DFT results

Task: estimate the Boltzmann equation in the hybrid HSE06 result for Hf2Ta2O9 in P2/m (temperature: 300, grain: 20).
Answer: mean lattice thermal conductivity at 300 K by the Boltzmann equation in HSE06 11.21 W/(m K), lattice thermal conductivity in its worst direction at 300 K by the Boltzmann equation in HSE06 5.37 W/(m K), ratio of the best direction's lattice thermal conductivity to the worst's at 300 K by the Boltzmann equation in HSE06 2.88, mean width of the phonons, as a share of their frequency, at 300 K by the Boltzmann equation in HSE06 1.80 %, share of the lattice thermal conductivity that is tunnelling between modes at 300 K by the Boltzmann equation in HSE06 4.00 % and mean lattice thermal conductivity in HSE06 at 300 K in grains of 20 nm 5.7 W/(m K)